{"compound": "ordered Sr0.5Ca0.5TiGeO5", "space_group": "P2_1", "method": "derived from AMSET without the carriers' screening of phonons (r2SCAN's bands fitted to HSE06's, with spin-orbit coupling), and from the phonons' Boltzmann equation (r2SCAN)", "figure of merit zT at 900 K and optimal hole doping, with κl scaled from its 300 K value": 0.0749}